Simulation summary

With r2SCAN+rVV10, we obtain for an excess electron self-trapped as a small polaron in ordered CuInTe₁.₅S₀.₅ (C2, No. 5) (remark: no self-trapped carrier was found) a trapping energy of 0.00 eV. Calculations on Cu2 O5 Y2 (Pna2₁, No. 33) with r2SCAN yield an elastic constant (C44) of 49.6 GPa, an elastic constant (C55) of 70.6 GPa and an elastic constant (C66) of 34.3 GPa. Calculations on In3 La2 Ni4 (Cmce, No. 64) with r2SCAN yield a unscreened plasma energy of free electrons of 2.87 eV, a least unscreened plasma energy over polarisations of 2.18 eV, a lowest plasmon of 12.59 eV, a sunlight absorbed by an opaque piece of 44 %, a daylight through a 10 nm film of 26 % and a width of hyperbolic range of 0.00 eV. Calculations on C₁₇H₁₄O₃S₂ (P1̄, No. 2) with r2SCAN+rVV10 yield an energy above hull of 215 meV/atom, a cohesive energy of 5.08 eV/atom and a density of 1.55 g/cm³. Calculations on Nb1 Rh1 Sn1 (F4̄3m, No. 216) with r2SCAN (remark: signs depend on the cell's orientation) yield an electrons' part of the Pockels coefficient (r41) of -1.48 pm/V. With SevenNet-0+D3(BJ) (machine-learned potential), we obtain for C₆H₆In₂F₂O₄ (P1̄, No. 2) a formation energy of -0.71 eV/atom. With r2SCAN, we obtain for YMg6Cu6 (Immm) an interband ε2 (0.5 eV) of 166, an interband ε2 (0.75 eV) of 82, an interband ε2 (1 eV) of 38, an interband ε2 (1.25 eV) of 20, an interband ε2 (1.5 eV) of 13 and an interband ε2 (2 eV) of 8.0. With r2SCAN-L, we obtain for C4 Hf1 Si1 Ta2 (P3m1, No. 156) a formation energy of -0.15 eV/atom. With r2SCAN, we obtain for La1 Sc1 Se2 (R3̄m, No. 166) a mean Bader basin volume (La) of 23.8 Å³, a mean Bader basin volume (Sc) of 11.7 Å³ and a mean Bader basin volume (Se) of 30.5 Å³. With MS2, we obtain for ZrSi2 (Cmcm) an elastic constant C33 of 296 GPa, an elastic constant C44 of 110 GPa and an elastic constant C66 of 112 GPa. With r2SCAN+U, we obtain for F4 Ni1 Sn1 (P1̄, No. 2) (at 300 K) a median free path (heat carriers) of 2.6 nm, a median speed (heat carriers) of 1.9 km/s and a median lifetime (heat carriers) of 1.6 ps. Calculations on Fe2Rh3Ir3 (Pmmm) with r2SCAN yield an electrons per atom (filled shells, Fe 3d) of 6.4, a band centre from the Fermi level (filled shells, Fe 3d) of -3.62 eV, an electrons per atom (filled shells, Rh 4d) of 8.2, a band centre from the Fermi level (filled shells, Rh 4d) of -3.03 eV, an electrons per atom (filled shells, Ir 5d) of 7.9 and a band centre from the Fermi level (filled shells, Ir 5d) of -3.39 eV. Calculations on Mg2 Mn1 O3 (Immm, No. 71) with r2SCAN+U yield a largest spin moment within a sphere of 4.18 μB. Calculations on Rb7NaGe8 (Pa-3) with r2SCAN yield a field gradient Vzz (Na) of -2.11 ×10²¹ V/m², a field gradient's asymmetry (Na) of 0.00, a quadrupole coupling size (Na) of 5.31 MHz and a highest NQR line (Na) of 2.66 MHz. Calculations on Au3 Ga7 La1 (R3̄c, No. 167) with r2SCAN yield an electrons per atom (filled shells, La 5d) of 2.3, a band centre from the Fermi level (filled shells, La 5d) of -2.80 eV, an electrons per atom (filled shells, La 4f) of 0.2, a band centre from the Fermi level (filled shells, La 4f) of -2.04 eV, an electrons per atom (filled shells, Au 5d) of 9.4 and a band centre from the Fermi level (filled shells, Au 5d) of -5.58 eV. With r2SCAN, we obtain for the (111̄) surface of Al2 Ga1 I1 Na4 O12 Si3 (Cc, No. 9) (remark: perhaps lowered by a distortion) a surface energy of 1.01 J/m2. Calculations on La2 Ni3 Pd1 Si4 (P4̄m2, No. 115) with r2SCAN yield a bulk modulus of 129 GPa. With r2SCAN, we obtain for Bi1 C1 Ti6 (R3̄m, No. 166) an interband ε2 (0.5 eV) of 36, an interband ε2 (0.75 eV) of 29, an interband ε2 (1 eV) of 26, an interband ε2 (1.25 eV) of 31, an interband ε2 (1.5 eV) of 28 and an interband ε2 (2 eV) of 31. With r2SCAN, we obtain for Ag1 Ca2 N1 (Cmcm, No. 63) a lattice constant a of 3.577 Å, a lattice constant b of 18.43 Å, a lattice constant c of 4.921 Å, a density of 4.136 g/cm³, a mean distance to the nearest neighbour of 2.510 Å and a mean distance from Ag to its 2 nearest neighbours of 2.815 Å. With MACE-MPA-0 (machine-learned potential), we obtain for a neutral Te vacancy (site 6 of 8) in ordered Sn₀.₅Ge₀.₅Te (Cm, No. 8) (48-atom cell, from the pure elements) a formation energy of 1.70 eV. Calculations on Co1 Ni1 Pd2 (P6̄m2, No. 187) with r2SCAN yield a density of 10.44 g/cm³, an energy above competing phases of 117 meV/atom and a cohesive energy of 4.30 eV/atom. Calculations on Fe4 In1 Sc1 (F4̄3m, No. 216) with r2SCAN yield a states at the Fermi level per eV per atom of its element (Sc 3d) of 0.64, a states at the Fermi level per eV per atom of its element (Fe 3d) of 0.82, a states at the Fermi level per eV per atom of its element (In 5s) of 0.019 and a states at the Fermi level per eV per atom of its element (In 5p) of 0.55. Calculations on Ni19Ge12 (C2) with r2SCAN yield a volume of 12.3 Å³/atom. Calculations on the Se interstitial in wurtzite-derived MnGeN₂ with r2SCAN (remark: with the framework broken) yield a binding energy of one added Se atom of -4.58 eV. With r2SCAN, we obtain for Hf1 O6 Sr2 Tc1 (Fm3̄m, No. 225) a Curie Weiss temperature of -430 K. With r2SCAN+rVV10, we obtain for glassy 28.7BaO-27.9Bi₂O₃-43.3SiO₂ (mol%) (remark: a learned potential made the glass; this method failed its lab check; its conductivities tend to be low) a Allen-Feldman thermal conductivity at 300 K of 0.445 W/(m K) and a thermal diffusivity at 300 K of 0.239 mm²/s. Calculations on Fe2 Si4 Y3 (C2/m, No. 12) with r2SCAN (remark: metallic, and in good metals electrons carry most of the heat) yield a bulk over shear modulus of 1.49, a longitudinal sound speed of 6.13 km/s, a transverse sound speed of 3.64 km/s, a mean sound speed of 4.03 km/s, a Debye temperature of 456 K and a minimum lattice thermal conductivity of 1.1 W/(m K). Calculations on C34H22S4 (C2/m) with DD-PBE0 (remark: doubtful: the k-mesh, or the interpolation on it, may be too coarse) yield a theoretical smallest direct gap of 1.659 eV. With r2SCAN, we obtain for Y2CuAgSn (Amm2) (at 6 GPa) a lowest optical phonon at the zone centre (negative if imaginary) of 82.78 cm⁻¹. Calculations on As2 Sb4 Te3 (R3̄m, No. 166) with r2SCAN+D4 yield a formation energy of -0.04 eV/atom. Calculations on P63/mmc V2AlC(0001) on I41/amd YVO4(110) with r2SCAN+rVV10 with HSE06 band edges (remark: this method failed a lab check: a barrier's change between two metals on one substrate) yield an electron barrier of 0.378 eV and a hole barrier of 4.08 eV. With HSE03, we obtain for Li2 P2 Rb1 Sc1 (P3̄m1, No. 164) a theoretical smallest direct gap of 1.489 eV.